SevenNet-0 (machine-learned potential) run on orthorhombic Bi2RuTiO8 [Amm2] finished: unit cell volume (24 atoms) = 325.8 Å³, volume per atom = 13.58 Å³